First-principles data

CoO [#136] | r2SCAN linear response, Monte Carlo | linear-response Néel temperature T_N 52 K [measured: CoO (cubic, Fm-3m): Néel temperature 291 K]